DFT results

When orthorhombic CuNi (Pmma, #51) is calculated with SevenNet-l3i5 (machine-learned potential), the unit cell volume (4 atoms) is 45.09 Å³.

When Ta2MoSi2 (P4/mbm) is calculated with r²SCAN, the unit cell volume is 151.8 Å³ and the number of atoms in the cell is 10.

We ran GGA-PBEsol on monoclinic Hf3Zr3N4 (Cm, #8) and found that its unit cell volume is 278.1 Å³ and its number of formula units Z is 2.

We ran r²SCAN on trigonal Hf3MoC2Si2 (P3m1, #156) and found that its unit cell volume (Z = 1) is 117.5 Å³.

When trigonal Ag3In (P-3m1, #164) is calculated with GGA-PBEsol, the unit-cell volume (Z = 1) is 72.57 Å³.

When SrCuC (P-1) is calculated with r²SCAN, the cell volume (Z = 24) is 1331 Å³.

When Sr3CaAu (Cm) is calculated with r²SCAN, the unit cell volume (20 atoms) is 854.0 Å³.

We ran GGA-PBEsol on alumotantite (AlTaO4) and found that its volume of the conventional unit cell (24 atoms) is 240.5 Å³ and its volume per atom is 10.02 Å³.

When tetragonal Fe2MnSi (P4/mmm, #123) is calculated with GGA-PBE, the unit-cell volume is 45.72 Å³ and the number of formula units Z is 1.

When rhombohedral Ce2PTe (R-3m, #166) is calculated with GGA-PBE, the unit cell volume (hexagonal axes) is 338.0 Å³ and the number of atoms in the cell is 12.

When sigma-Ta2Al is calculated with r²SCAN, the unit cell volume (30 atoms) is 508.8 Å³.

We ran BEEF-vdW on trigonal RbAgPbF6 (P312, #149) and found that its unit-cell volume is 196.8 Å³, its number of formula units Z is 1 and its volume per atom is 21.86 Å³.

When Ca3GeO (Imma) is calculated with GGA-PBEsol, the volume of the unit cell (20 atoms) is 408.0 Å³.

When monoclinic Sr(BF4)2 (C2/m, #12) is calculated with r²SCAN, the volume of the unit cell (22 atoms) is 251.7 Å³.

When cubic HfCo4Ru (F-43m, #216) is calculated with r²SCAN, the volume of the conventional unit cell (24 atoms) is 306.7 Å³.

When tetragonal Sn2SSe (P4/nmm, #129) is calculated with PET-MAD-S 1.6 (machine-learned potential), the unit cell volume is 219.0 Å³ and the number of formula units Z is 2.

When B1 HfN is calculated with GGA-PBE, the unit cell volume is 93.81 Å³, the number of atoms in the cell is 8 and the volume per atom is 11.73 Å³.

When Cs2TeBr4I2 (C2/m) is calculated with PET-OMAD-S+D3(BJ) (machine-learned potential), the unit cell volume (Z = 2) is 635.3 Å³ and the volume per atom is 35.29 Å³.

When monoclinic RbCdClBr2 (P2_1/m, #11) is calculated with r²SCAN, the cell volume is 326.0 Å³ and the number of atoms in the cell is 10.

When Fe2Pt3Ni2 (C2/m) is calculated with EAM (force field), the cell volume (Z = 2) is 171.8 Å³.

We ran PET-OMat-S+D3(BJ) (machine-learned potential) on cubic Ba2MgMoO6 (Fm-3m, #225) and found that its unit cell volume is 536.1 Å³, its number of formula units Z is 4 and its volume per atom is 13.40 Å³.

When tetragonal FePt3Ni2 (P4/mmm, #123) is calculated with GGA-PBEsol, the unit cell volume (Z = 1) is 78.12 Å³ and the volume per atom is 13.02 Å³.

When cubic Cs2TlNiF6 (Fm-3m, #225) is calculated with GGA-PBE, the volume of the unit cell (Z = 4) is 757.9 Å³.

We ran r²SCAN+D3(BJ)-ATM on rhombohedral RbSnBr3 (R-3c, #167) and found that its volume of the conventional unit cell (hexagonal axes, Z = 6) is 1116 Å³ and its volume per atom is 37.21 Å³.

We ran GGA-PBEsol on rock-salt PbTe (Fm-3m) and found that its unit cell volume (8 atoms) is 265.6 Å³.

We ran r²SCAN on cubic La3AlC (Pm-3m, #221) and found that its unit cell volume is 142.2 Å³ and its number of formula units Z is 1.

We ran r²SCAN on tetragonal CaLaMg2 (P4/mmm, #123) and found that its unit cell volume (Z = 1) is 126.4 Å³ and its volume per atom is 31.61 Å³.

When rhombohedral Ge2SSe (R-3m, #166) is calculated with PET-OMat-S (machine-learned potential), the volume of the conventional unit cell (hexagonal axes) is 257.2 Å³ and the number of formula units Z is 3.

When cubic HfAu (Pm-3m, #221) is calculated with LDA, the conventional cell volume (Z = 1) is 36.91 Å³.

When rhombohedral ordered Mg0.5Hg0.5Te (R3m, #160) is calculated with HSE, the cell volume (hexagonal axes) is 414.3 Å³ and the number of atoms in the cell is 12.

We ran LDA on trigonal Hf3CN2 (P-3m1, #164) and found that its unit cell volume is 68.63 Å³ and its number of formula units Z is 1.

We ran EAM (force field) on rhombohedral CoNi2Cu (R-3m, #166) and found that its volume of the unit cell (hexagonal axes, Z = 3) is 134.1 Å³.